DFT results

Sn2LaSr (P4/mmm) by r2SCAN => E_above_hull 115 meV/atom, cohesive energy per atom 3.80 eV atom⁻¹, density of states at the Fermi level 0.54 per eV per atom, γ_band 5.08 mJ/(mol K²), density 6.16 g/cm3, formation enthalpy with spin-orbit coupling -0.744 eV atom⁻¹
Mo4W5 (C2/m) by r2SCAN => E_above_hull 5 meV/atom, cohesive energy per atom 6.93 eV atom⁻¹, density of states at the Fermi level 0.45 per eV per atom, γ_band 9.63 mJ/(mol K²), density 15.23 g/cm3, formation enthalpy with spin-orbit coupling 0.006 eV atom⁻¹
layered LiRhO2 (R-3m) by r2SCAN => phonon contribution to the entropy (T = 50 K) 2.4 J/(mol K), phonon contribution to the entropy (T = 100 K) 12.4 J/(mol K), phonon contribution to the entropy (T = 200 K) 41.2 J/(mol K), phonon contribution to the entropy (T = 298 K) 68.4 J/(mol K), phonon contribution to the entropy (T = 600 K) 128.8 J/(mol K), phonon contribution to the entropy (T = 1000 K) 177.6 J/(mol K)
NbTa6 (R-3) by r2SCAN => E_above_hull 7 meV/atom, cohesive energy per atom 7.74 eV atom⁻¹, density of states at the Fermi level 1.24 per eV per atom, γ_band 20.44 mJ/(mol K²), density 15.49 g/cm3, formation enthalpy with spin-orbit coupling -0.003 eV atom⁻¹
Mg2Au3Al5 (Cmc21) by r2SCAN => E_above_hull 75 meV/atom, cohesive energy per atom 3.55 eV atom⁻¹, density of states at the Fermi level 0.25 per eV per atom, γ_band 5.9 mJ/(mol K²), density 7.20 g/cm3, formation enthalpy with spin-orbit coupling -0.417 eV atom⁻¹
Pd2Sc2Ca (P4/mbm) by r2SCAN => E_above_hull 100 meV/atom, cohesive energy per atom 4.30 eV atom⁻¹, density of states at the Fermi level 0.76 per eV per atom, γ_band 8.95 mJ/(mol K²), density 5.37 g/cm3
NiIr3O6 (P2/m) by r2SCAN+U => E_above_hull 148 meV/atom, density of states at the Fermi level 0.32 per eV per atom, γ_band 7.5 mJ/(mol K²), density 11.02 g/cm3, formation enthalpy with spin-orbit coupling -0.910 eV atom⁻¹
Pt3PdNb2 (Pmm2) by r2SCAN => E_above_hull 11 meV/atom, cohesive energy per atom 6.37 eV atom⁻¹, density of states at the Fermi level 0.57 per eV per atom, γ_band 8.04 mJ/(mol K²), density 15.41 g/cm3, formation enthalpy with spin-orbit coupling -0.685 eV atom⁻¹
TiV4NiGa2 (P-4m2), double counting: fixed, bands: pbesol, kelvin: 600 by PBEsol+DMFT at 600 K with a fixed double counting => magnetic-ion character at the poorer band edge in DMFT, set to 0 if gapless or if a wide band determines the gap 0.00 %, electronic heat capacity coefficient by DMFT 26.4 mJ/(mol K²)
V4C2AsSe (P-6m2), lattice fixed to that of Ti4C2AsSe by PBEsol+DMFT => linear specific heat coefficient γ 25.832 mJ/(mol K²)
cerium dialuminide (CeAl2) (Fd-3m) by r2SCAN => E_above_hull 0.0 meV/atom, cohesive energy per atom 4.24 eV atom⁻¹, density of states at the Fermi level 1.00 per eV per atom, γ_band 7.05 mJ/(mol K²), density 5.05 g/cm3 [expt.: Sommerfeld coefficient 135 mJ/(mol K²) (cubic Laves), density 4.924 g/cm³ (X-ray density)]
InCo2Ti3 (P4/mmm) by r2SCAN => E_above_hull 42 meV/atom, cohesive energy per atom 4.64 eV atom⁻¹, density of states at the Fermi level 0.51 per eV per atom, γ_band 7.14 mJ/(mol K²), density 6.83 g/cm3
barium acetylide (BaC2) (R-3m) by r2SCAN, harmonic, at constant volume => r2SCAN harmonic phonon heat capacity at 298 K 62.1 J/(mol K) [expt.: BaC2 (I4/mmm): heat capacity 63.9 J/(mol K) (298.15 K)]
Nb4Ru4Ir5 (I4/m) by r2SCAN => E_above_hull 84 meV/atom, cohesive energy per atom 7.08 eV atom⁻¹, density of states at the Fermi level 0.55 per eV per atom, γ_band 17.0 mJ/(mol K²), density 14.71 g/cm3, formation enthalpy with spin-orbit coupling -0.419 eV atom⁻¹
InPd3 (Pmm2) by PBEsol+DMFT => linear specific heat coefficient γ 2.884 mJ/(mol K²)
Tl3HgSr4 (I4/mmm) by r2SCAN => E_above_hull 0.0 meV/atom, cohesive energy per atom 2.27 eV atom⁻¹, density of states at the Fermi level 0.58 per eV per atom, γ_band 10.96 mJ/(mol K²), density 7.30 g/cm3, formation enthalpy with spin-orbit coupling -0.590 eV atom⁻¹
Ru2ZrO6 (Pmn21) by PET-OMat, harmonic, on a structure that the potential relaxed and DFT didn't => edge ratio ν_high/ν_low of the lowest-lying vibrational band gap predicted by an ML potential (1 for a gapless spectrum) 1, zero-point vibrational energy (ZPVE) from a machine-learning interatomic potential 70.7 meV/atom, vibrational entropy at 298 K from a machine-learning potential 150.3 J/(mol K)
Zn2TeSe (P-4m2) by r2SCAN+rVV10 => C_V at 50 K 37.2 J/(mol K), C_V at 100 K 70.0 J/(mol K), C_V at 200 K 90.4 J/(mol K), C_V at 298 K 95.2 J/(mol K), C_V at 600 K 98.8 J/(mol K), C_V at 1000 K 99.2 J/(mol K)
Sn3GaIr4Y2 (P-4m2) by r2SCAN => E_above_hull 104 meV/atom, cohesive energy per atom 5.54 eV atom⁻¹, density of states at the Fermi level 0.62 per eV per atom, γ_band 14.7 mJ/(mol K²), density 11.25 g/cm3, formation enthalpy with spin-orbit coupling -0.593 eV atom⁻¹
VAu (P21/m) by PBEsol+DMFT => linear specific heat coefficient γ 5.222 mJ/(mol K²)
SnZnTi2 (P4/mmm) by PBEsol+DMFT => linear specific heat coefficient γ 10.692 mJ/(mol K²)
Y2MgRu5B2 (P4/mbm) by r2SCAN => E_above_hull 94 meV/atom, cohesive energy per atom 5.71 eV atom⁻¹, density of states at the Fermi level 0.88 per eV per atom, γ_band 20.9 mJ/(mol K²), density 8.36 g/cm3
Ba2WMoO8 (I-4) by r2SCAN => phonon contribution to the entropy (T = 50 K) 37 J/(mol K), phonon contribution to the entropy (T = 100 K) 107 J/(mol K), phonon contribution to the entropy (T = 200 K) 222 J/(mol K), phonon contribution to the entropy (T = 298 K) 308 J/(mol K), phonon contribution to the entropy (T = 600 K) 486 J/(mol K), phonon contribution to the entropy (T = 1000 K) 631 J/(mol K)
AuAg3Ca (I4mm) by r2SCAN => E_above_hull 79 meV/atom, cohesive energy per atom 3.09 eV atom⁻¹, density of states at the Fermi level 0.39 per eV per atom, γ_band 4.65 mJ/(mol K²), density 8.67 g/cm3, formation enthalpy with spin-orbit coupling -0.271 eV atom⁻¹